Computed values

1. NaNd2OsO6 [P21/c], (001) surface, ending in half a plane of Nd over O, O, O, NaOs, O, O, O, 2 Nd and O, from the bulk band edges: DFT (r2SCAN) (remark: 4f levels left out) surface electron affinity 1.40 eV
2. CsRb(SeH)2 [Pm]: r²SCAN+rVV10 shifted to the HSE06 gap onset of direct absorption at 1 per μm 3.68 eV, calculated onset above band gap 0.05 eV, onset of direct absorption at 10 per μm 4.48 eV, direct absorption at 589 nm 0.00 per μm, efficiency of an ideal solar cell 0.5 μm thick by direct absorption 0.6 %
3. Pd2B on ZnO(10-10): r²SCAN with HSE06 band edges (remark: this method failed its lab check) electron barrier 0.92 eV, hole barrier 1.58 eV
4. Ag2HgGeTe3S [No. 8]: DFT (r2SCAN) electron-phonon coupling λ with 0.1 holes per atom in r2SCAN 0.52, logarithmic mean energy of the phonons that couple with 0.1 holes per atom in r2SCAN 4.1 meV, superconducting temperature by anisotropic theory with 0.1 holes per atom in r2SCAN 0.6 K, superconducting temperature with 0.1 holes per atom in r2SCAN 0.5 K